Calculated properties

LaNbSe$_{4}$ (P2, No. 3) was studied in r2SCAN+rVV10, where its energy of formation equals -1.36 eV per atom.
Within r2SCAN+rVV10, Ag$_{3}$CuBr$_{6}$ (P2$_{1}$/c, No. 14) is found to have a net moment of 0.10 μB per atom.